DFT results

AsCoO₄ (space group I4₁md) by r2SCAN+U => Pugh's ratio B/G 1.95, longitudinal elastic wave velocity (vl) 8.22 km/s, shear wave velocity 4.53 km/s, average acoustic velocity 5.05 km/s, Debye temperature 725 K, minimum lattice thermal conductivity κ_min 2.2 W/m-K
BiBr₃ (space group R3̄) by PET-OMAD-S+D3(BJ) (machine-learned potential) => ΔEf -0.99 eV atom⁻¹; vs experimental value: BiBr3 (P21/c): formation enthalpy -276 kJ/mol (298 K)